Pt4Hg [No. 166] by DFT (PBEsol) → lowest zone-center optical phonon frequency (negative if imaginary) 37.65 cm⁻¹
SnPbTe2 [No. 166] by r2SCAN meta-GGA → lowest zone-center optical phonon frequency (negative if imaginary) -25.62 cm⁻¹
Ra2ZnF6 [P-3m1] by r2SCAN meta-GGA → lowest zone-center optical phonon frequency (negative if imaginary) 77.97 cm⁻¹, one-third of the trace of the high-frequency dielectric tensor 2.608, polarization-averaged long-wavelength refractive index 1.615, birefringence n∥ − n⊥ relative to the optic axis -0.010
Y2PdAg [No. 225] by HSE06 hybrid DFT → lowest zone-center optical phonon frequency (negative if imaginary) 53.01 cm⁻¹
Sc2Pd3Ag [No. 99] by DFT (PBEsol) → lowest zone-center optical phonon frequency (negative if imaginary) 76.09 cm⁻¹
Mg5SSeTe3 [No. 160] by r2SCAN meta-GGA → lowest zone-center optical phonon frequency (negative if imaginary) 29.73 cm⁻¹
Ti8Ir [I4/mmm] by PET-OMat-S (machine-learned potential) → lowest zone-center optical phonon frequency (negative if imaginary) -95.66 cm⁻¹
RbCaCO3F [No. 187] by r2SCAN meta-GGA → lowest zone-center optical phonon frequency (negative if imaginary) 66.40 cm⁻¹, one-third of the trace of the high-frequency dielectric tensor 2.392, polarization-averaged long-wavelength refractive index 1.546, birefringence n∥ − n⊥ relative to the optic axis -0.112